Calculated properties

The (001) surface of CaGa2Al in Pnma (16.7 Å film) was studied in HISS (remark: doubtful: it includes the strain energy of another functional's geometry), where its surface energy equals 0.95 J/m2.
a Th2SeI2(0001) slab in R-3m, #166 was studied in r2SCAN+D4, where its surface energy equals 0.09 J/m2.
a Sr3Ir2Ga4(010) slab in C2/m, #12 (6.7 Å film) was studied in PET-OMat-S (machine-learned potential), where its surface energy equals 0.77 J/m2.
Within r2SCAN, a Zr2CO(24-1) slab in C2/c, #15 (top layer Zr2CO, then Zr2CO) is found to have a surface energy of 1.60 J/m2.
Within r2SCAN, a Ga2Al2BAs5(11-20) slab in R3m, #160 (7.8 Å film) is found to have a surface energy of 0.65 J/m2.
Within r2SCAN, a Zr3Os4Al(01-15) slab in R-3m, #166 is found to have a surface energy of 2.74 J/m2.
Within vdW-DF2, the (010) surface of Cd2ZnTe3 in Cc (6.7 Å film) (remark: doubtful: it includes the strain energy of another functional's geometry) is found to have a surface energy of 0.27 J/m2.
Within r2SCAN, an InSi4P(100) slab in C2, #5 is found to have a surface energy of 0.68 J/m2.
Within r2SCAN, the (01-13) surface of SnTe2 in P-3m1 is found to have a surface energy of 0.14 J/m2.
a LiCu5Nb2S8(110) slab in I-4m2, #119 was studied in r2SCAN, where its surface energy equals 0.47 J/m2.
Within r2SCAN, a LiLa2AsO6(10-14) slab in R-3, #148 is found to have a surface energy of 1.10 J/m2.
Within r2SCAN, a Tb4Zr2N5(0001) slab in P-3m1, #164 is found to have a surface energy of 1.09 J/m2.
The (11-20) surface of Er2Fe6Co6P7 in P-6 was studied in r2SCAN, where its surface energy equals 2.17 J/m2.
Within r2SCAN+rVV10, a chalcopyrite ZnSiAs2(110) slab in I-42d, #122 is found to have a surface energy of 0.91 J/m2.
The (110) surface of Ta2O3(TeO3)2 in P21/c was studied in r2SCAN, where its surface energy equals 0.79 J/m2.
Within r2SCAN+rVV10, a Sr3GaP3(100) slab in Cmce, #64 (top layer 2 Sr, then 2 P) is found to have a surface energy of 0.62 J/m2.